Computed values

Crystal  Space group  Method  Result
CsMnFeCl₆  P312, No. 149  r²SCAN+U+rVV10  V_zz at the Cs nucleus -7.83 ×10²¹ V/m²; cesium electric field gradient (EFG) asymmetry parameter 0.00; abs(C_Q) for Cs 0.649 MHz; highest Cs NQR frequency 0.139 MHz; V_zz at the Mn nucleus 0.57 ×10²¹ V/m²; manganese electric field gradient (EFG) asymmetry parameter 0.00
Na₂InGaF₆  R3, No. 146  DFT-r2SCAN  V_zz at the In nucleus 3.30 ×10²¹ V/m²; indium electric field gradient (EFG) asymmetry parameter 0.00; abs(C_Q) for In 61.7 MHz; highest In NQR frequency 10.3 MHz; V_zz at the Ga nucleus 0.87 ×10²¹ V/m²; gallium electric field gradient (EFG) asymmetry parameter 0.00